{"compound": "Fm-3m Cu(111) on Fm-3m K2Se(111), fit 2", "method": "r²SCAN+rVV10", "minimum interfacial distance [angstrom]": 2.53, "dipole potential step across the interface [eV]": 4.17}
{"compound": "Y2NiRh3Ge4", "space_group": "P-4m2", "method": "r²SCAN", "plasma frequency [eV]": 3.73, "root-mean-square Fermi velocity [×10⁵ m/s]": 4.60, "interconnect figure of merit ρλ [×10⁻¹⁶ Ω m²]": 18.1, "minimum plasma frequency [eV]": 3.24, "maximum plasma frequency [eV]": 4.56, "ρ0λ along the best axis [×10⁻¹⁶ Ω m²]": 13.7}
{"compound": "Zr6AgZn5", "space_group": "Immm, no. 71", "method": "r²SCAN", "unscreened plasma energy of the conduction electrons [eV]": 2.62, "smallest eigenvalue of the unscreened plasma frequency tensor [eV]": 2.32, "lowest-energy plasmon [eV]": 14.61, "solar absorptance αs (opaque) [%]": 45, "luminous transmittance T_lum for a 10 nm thin film [%]": 20, "width of the hyperbolic frequency range [eV]": 0.00}
{"compound": "C8H18N2Te4", "space_group": "C2/m", "system": "+1.5% biaxial strain in the (100) plane", "method": "r²SCAN+D3(BJ)", "lattice parameter a [angstrom]": 15.66, "unit-cell parameter b [angstrom]": 7.591, "c [angstrom]": 7.524, "D_calc [g/cc]": 2.427, "mean nearest-neighbor separation [angstrom]": 1.229, "shortest H–neighbor distance in the first coordination shell [angstrom]": 1.054}